DFT results

Compound & Symmetry & System & Functional & Remark & Result \\
\hline
rhombohedral LuS$_2$Tl & R$\bar{3}$m, #166 & $\mathrm{In_{Tl}}$ defect, site fraction 1/7 & DFT-PBEsol & - & substitution energy 0.32 eV \\
NiAl(110) [Pm$\bar{3}$m]/MgGeP$_2$(101) [I$\bar{4}$2d] & - & - & r²SCAN+rVV10 with HSE06 band edges & this method failed a lab check: a barrier's change between two metals on one substrate & electron injection barrier 0.87 eV; hole injection barrier 1.21 eV \\
tetragonal Hg$_2$S$_4$Si & I$\bar{4}$2m, #121 & - & r²SCAN+rVV10 & - & shear elastic modulus 13.6 GPa; Young's modulus 36.4 GPa; ν 0.34; ρ 5.47 g/cc; bulk modulus 38.2 GPa; elastic anisotropy (universal index) 1.3 \\
triclinic C$_{16}$H$_{19}$NO & P$\bar{1}$, #2 & - & hybrid DFT (HSE06) & - & theoretical smallest direct gap 3.63 eV; theoretical E$_g$ (with SOC) 3.57 eV \\
hexagonal AgEuP & P6$_3$/mmc, #194 & - & DFT (r2SCAN) & - & real permittivity ε′ at 633 nm 15; ε$_2$ at 633 nm 4.4 \\
cubic Cd$_3$MgTe$_4$ & P$\bar{4}$3m, #215 & electron carriers & HSE06 + spin-orbit coupling & - & Seebeck coefficient at 600 K and a carrier concentration of 1e+18 cm⁻³ -322 μV K⁻¹; Seebeck coefficient at 600 K and a carrier concentration of 1e+19 cm⁻³ -145 μV K⁻¹; Seebeck coefficient at 600 K and a carrier concentration of 1e+20 cm⁻³ -45 μV K⁻¹ \\
triclinic Cr$_2$O$_{12}$RuSr$_6$ & P$\bar{1}$, #2 & - & r²SCAN+U & - & average Bader volume of Sr 16.1 Å³; average Bader volume of Cr 6.9 Å³; average Bader volume of Ru 9.4 Å³; average Bader volume of O 13.3 Å³ \\
Mg3Au2Ga & Immm & - & DFT (r2SCAN) & - & V$_{zz}$(Ga) -3.08 ×10²¹ V/m²; electric field gradient asymmetry η at the gallium nucleus 0.30; size of the Ga NMR quadrupolar coupling C$_Q$ 12.7 MHz; highest-frequency Ga NQR line 6.46 MHz \\
LaPdCuIn & R3m & - & DFT (r2SCAN) & - & plasma frequency ω$_p$ 4.79 eV; r.m.s. Fermi speed 4.84 ×10⁵ m/s; ρ$_{0λ}$ product 12.4 ×10⁻¹⁶ Ω m²; plasma frequency along the direction where it is lowest 2.95 eV; maximum plasma frequency 5.49 eV; product of resistivity and electron mean free path along the most favourable axis 10.3 ×10⁻¹⁶ Ω m² \\
B20 RuGe & P213 & +1% uniaxial strain along [111] & DFT-PBEsol & - & lowest zone-centre optic mode frequency (negative when imaginary) 117.3 cm⁻¹ \\
VB(010) [Cmcm]/Dy$_2$O$_3$(110) [Ia$\bar{3}$] & - & - & r²SCAN+rVV10 with HSE06 band edges & this method failed a lab check: a barrier's change between two metals on one substrate; 4f levels left out & electron injection barrier 1.18 eV; hole injection barrier 4.31 eV \\
quadruple perovskite Cu$_3$Mn$_4$O$_{12}$Th & - & - & r²SCAN+U & - & Fermi-level density of states 0.20 per eV per atom \\